At the PET-OMat-S (machine-learned potential) level, Ti3N2 in R-3c shows a unit cell volume (hexagonal axes, Z = 6) of 338.2 Å³.

At the SevenNet-0+D3(BJ) (machine-learned potential) level, C2H6O2S in Cmcm shows a unit cell volume of 384.8 Å³ and a number of formula units Z of 4.

According to hybrid DFT (HSE06), Ba2H3I in P-3m1 has a cell volume V of 141.8 Å³, a number of formula units Z of 1 and a volume per atom of 23.63 Å³.

According to DFT (r2SCAN), antiperovskite Mg3AsN in Pm-3m has a unit-cell volume (5 atoms) of 74.30 Å³.

According to DFT (PBEsol), Nb6MnTl in Pm-3 has a unit cell volume of 137.2 Å³ and a number of formula units Z of 1.

According to DFT (LDA), Cd2Sn3O8 in C2/m has a unit cell volume (26 atoms) of 346.1 Å³ and a volume per atom of 13.31 Å³.

At the HSE06+D3 level, Li2SrGeTe4 in I-42m shows a unit cell volume (Z = 2) of 450.7 Å³ and a volume per atom of 28.17 Å³.

At the optB88-vdW level, HfZrSe2Te2 in Pm shows a unit-cell volume (6 atoms) of 172.8 Å³.

At the DFT (PBE) level, Pd2BiSb in P-6m2 shows a volume of the conventional unit cell (4 atoms) of 89.21 Å³.

At the BLYP level, Y2AsBi in P4/mmm shows a unit cell volume (Z = 1) of 118.7 Å³.

At the DFT (r2SCAN) level, TiCu3Si3 in P6/mmm shows a unit cell volume (Z = 2) of 207.5 Å³.

At the PET-OMat-S (machine-learned potential) level, Fe3CoPt4Ni4 in Pmm2 shows a unit-cell volume (12 atoms) of 154.0 Å³.

According to r2SCAN+rVV10, ZnIn3AsSe4 in P1 has a unit-cell volume of 245.5 Å³, a number of formula units Z of 1 and a volume per atom of 27.28 Å³.

At the DFT (r2SCAN) level, TiPtNi2Al4 in R3m shows a cell volume (hexagonal axes, 24 atoms) of 327.3 Å³ and a volume per atom of 13.64 Å³.

At the optB86b-vdW level, HgAs in P-3m1 shows a unit cell volume of 110.1 Å³ and a number of formula units Z of 2.

According to DFT (r2SCAN), Ag6AuIn in P-6m2 has a cell volume V of 142.4 Å³, a number of atoms in the cell of 8 and a volume per atom of 17.80 Å³.

At the DFT (r2SCAN) level, ZrTaN3 in C222_1 shows a unit cell volume of 225.0 Å³ and a number of formula units Z of 4.

At the r2SCAN+rVV10 level, Na5LiBiAs in P4/nmm shows a unit cell volume of 369.6 Å³ and a number of formula units Z of 2.

According to MACE-MPA-0 (machine-learned potential), K2Ir2TeSe3 in Cm has a volume of the conventional unit cell of 395.6 Å³, a number of atoms in the cell of 16 and a volume per atom of 24.73 Å³.

According to DFT (r2SCAN), Ba6SeS4 in C2/m has a volume of the conventional unit cell (Z = 2) of 813.5 Å³.

At the DFT (r2SCAN) level, KBaAlF6 in F-43m shows a unit-cell volume (Z = 4) of 519.8 Å³.

According to hybrid DFT (HSE06), Nb3O7F in Cmm2 has a unit cell volume of 271.0 Å³ and a number of formula units Z of 2.

At the DFT (r2SCAN) level, SbAs2Se6 in C2/c shows a unit cell volume (Z = 4) of 953.3 Å³.

According to r2SCAN+D3(BJ), InSbS2Se in P2_1/m has a cell volume of 263.2 Å³ and a number of atoms in the cell of 10.

According to DFT (PBEsol), MgZnGe2O6 in R3 has a unit cell volume (hexagonal axes) of 296.0 Å³, a number of formula units Z of 3 and a volume per atom of 9.865 Å³.

According to DFT (PBEsol), AsTaO4 in Cmmm has a unit-cell volume (Z = 2) of 144.2 Å³.

At the MACE-MPA-0 (machine-learned potential) level, TiNiGe2 in Pmn2_1 shows a cell volume V of 118.8 Å³ and a number of formula units Z of 2.

At the rVV10 level, C12H14Cl2N2O8 in P-1 shows a conventional cell volume of 379.1 Å³ and a number of formula units Z of 1.

At the DFT (r2SCAN) level, βII-lithium cobalt orthosilicate shows a unit cell volume (16 atoms) of 161.4 Å³.

According to DFT (PBEsol), L12 PtCu3 has a volume of the conventional unit cell of 49.21 Å³ and a number of formula units Z of 1.

According to hybrid DFT (HSE06), Sr3BN3 in P4/mmm has a cell volume V (Z = 1) of 123.3 Å³.

According to DFT (PBE), Hg6SeS2Te3 in P31m has a cell volume of 389.5 Å³, a number of atoms in the cell of 12 and a volume per atom of 32.46 Å³.